Calculations on Ba1 Co1 N3 (C2/m) with r²SCAN and HSE06 yield a static dielectric constant of 10.8.

Calculations on Li2 Mg1 Si1 (P-43m) with DFT-r2SCAN yield a static dielectric constant of 26.8.

Calculations on otavite (CdCO3) (R-3c) with DFT-PBEsol yield a static dielectric constant of 10.1.

Calculations on Br3 C1 Eu2 Li1 N2 (Fd-3m) with r²SCAN and HSE06 yield a static dielectric constant of 12.2.